Calculated properties

Within r²SCAN, GePd3Y (P4mm) is found to have a volume of the conventional unit cell of 91.21 Å³ and a number of formula units Z of 1.

CaCs2Cu2S4 (C2/m) was studied in HSE, where its volume of the conventional unit cell equals 476.3 Å³ and its number of atoms in the cell equals 18.

Co3Pd2Ru (P4mm) was studied in r²SCAN, where its volume of the conventional unit cell equals 77.70 Å³ and its number of formula units Z equals 1.

Within optB86b-vdW, Ca3I6Sb2 (R-3m) is found to have a volume of the conventional unit cell (hexagonal axes, Z = 3) of 1272 Å³.

Within SevenNet-0+D3(BJ) (machine-learned potential), Al3GaO6 (R3) is found to have a volume of the conventional unit cell (hexagonal axes) of 267.0 Å³ and a number of atoms in the cell of 30.

CaSn2Te3 (P-3m1) was studied in r2SCAN+rVV10, where its volume of the conventional unit cell (6 atoms) equals 193.4 Å³.

LiNa5O6 (P-6m2) was studied in r²SCAN, where its volume of the conventional unit cell equals 140.4 Å³ and its number of formula units Z equals 1.

InS3Sc (P6_3/mmc) was studied in MACE-MPA-0 (machine-learned potential), where its volume of the conventional unit cell equals 234.5 Å³, its number of formula units Z equals 2 and its volume per atom equals 23.45 Å³.